DFT results

[r2SCAN] FePt2 [C2/m]: crystal density = 17 g/cm3
[r2SCAN] BaRhIrZn [R3m]: Drude plasma energy ħΩ_p = 3.56 eV, √⟨v_F²⟩ = 3.85 ×10⁵ m/s, ρ_0λ product = 20.0 ×10⁻¹⁶ Ω m², smallest intraband plasma frequency = 1.84 eV, plasma frequency along the direction where it is highest = 4.16 eV, ρ_0λ along the best axis = 14.3 ×10⁻¹⁶ Ω m²
[vdW-DF-C09] 2H-WS2 [P63/mmc], at 1.5 GPa: theoretical direct gap E_g,dir = 1.887 eV; vs lab value: WS2 (P63/mmc) at ambient pressure: smallest direct gap 1.98 eV (300 K, A exciton transition energy, exciton binding not added)
[HSE06] Cu2AuGaS4 [I-42m]: theoretical band gap = 0.00 eV
[r²SCAN+rVV10 shifted to the HSE06 gap] TlPbLaBr6 [P-31c]: lowest photon energy with direct absorption coefficient α_dir ≥ 1 μm⁻¹ = 4.59 eV, theoretical blueshift of the absorption onset from the bandgap = 0.24 eV, lowest photon energy with direct absorption coefficient α_dir ≥ 10 μm⁻¹ = 4.95 eV, linear absorption coefficient (direct transitions, 589 nm) = 0.00 per μm, η_max of an ideal 0.5 μm thick solar cell (direct transitions only) = 0.0 %
[r²SCAN0] Zn3CdSSe2Te [P1]: theoretical direct gap E_g,dir = 2.926 eV
[r²SCAN with HSE06 band edges] MgTa2Ir3Sb3 [Cc], Sb monovacancy (V_Sb), 4a site at (0.24, 0.08, 0.76) (remark: further charges may be stable): full width at half maximum of the emission band at 300 K for hole capture at charge -2 = 0.18 eV
[SevenNet-l3i5 (machine-learned potential)] MgAg2SnS4 [I-42m]: c44 = 20.51 GPa, Poisson's ratio from the Hill-averaged bulk and shear moduli = 0.367, polycrystalline longitudinal elastic wave velocity v_l = 4.150 km/s, v_t (polycrystal) = 1.903 km/s, θ_D from elastic constants = 219.6 K